Computed values

Cs2MgBr4 (I4/mmm)
functional: r2SCAN+rVV10
bulk modulus B0: 20 GPa

Ti2FePtSb2(110) surface (I-42d), 4.3 Å slab
functional: vdW-DF3-opt2
surface electron affinity: 4.31 eV